1. HfZrC (R3m): r²SCAN electrical resistivity at 300 K 30 uOhm cm
2. ZrV2Sn (Fm-3m): r²SCAN magnetic moment 0.0 Bohr magnetons per atom
3. Ag2TaVO6 (Pmc21): r²SCAN atomic volume 12 Å³ per atom
4. Al8P7Sb (Cm): LDA (remark: doubtful: it includes the strain energy of another functional's geometry) formation energy from the elements -0.5 eV atom⁻¹
5. Na2PtPb (P63/mmc): r²SCAN+rVV10 magnetic moment 0.0 Bohr magnetons per atom
6. NaCa3Ag2O6 (Cm): r²SCAN+rVV10, for the best-conducting or the mean polarisation energy of the first plasmon for the polarisation of highest conductivity or averaged over polarisations 2.60 eV
7. AcSb2 (Cmce): r²SCAN+rVV10 formation energy from the elements -1.0 eV atom⁻¹
8. NaSrPo3 (Cmcm): r²SCAN+rVV10, from the optical spectrum plasma frequency of the conduction electrons 5.67 eV
9. Nb3V (Fm-3m): PBEsol density 8.343 g/cc, avg. NN distance rNN 2.772 Å, lattice parameter a 6.403 Å, average distance from V to its 8 nearest neighbors 2.772 Å, average distance from Nb to its 8 nearest neighbors 2.772 Å
10. LiSn3 (F-43m), element: Li: PBEsol, harmonic softest optical mode frequency at q = 0 in GGA-PBEsol (negative if unstable) 27 cm^-1, PBEsol wavenumber of the highest mode at q = 0 with no LO-TO correction 432 cm^-1, min ωph(q) over cell-doubling q (PBEsol, < 0 if imaginary) 26 cm^-1, largest imaginary phonon frequency from PBEsol (shown as negative, 0 if none) 0 cm^-1, maximum lattice vibrational frequency at the PBEsol level 435 cm^-1, PBEsol mean phonon frequency ⟨ω⟩ 141 cm^-1
11. TlInSe2 (P2/m): a learned potential, harmonic, on a structure that the potential relaxed and DFT didn't minimum optical mode frequency at Γ from a machine-learning force field (MLFF, imaginary modes negative) 20 cm^-1, ω_max(Γ) (MLIP, no LO-TO splitting) 181 cm^-1, lowest phonon frequency at cell-doubling wavevectors from a machine-learning potential (negative if imaginary) 13 cm^-1, wavenumber of the largest imaginary mode from a machine-learned force field (written as negative, 0 if absent) 0 cm^-1, phonon ω_max (MLIP) 204 cm^-1, average vibrational frequency calculated with a machine-learned force field 100 cm^-1
12. NaInS2 (P2): r²SCAN+rVV10 magnetic moment 0.0 Bohr magnetons per atom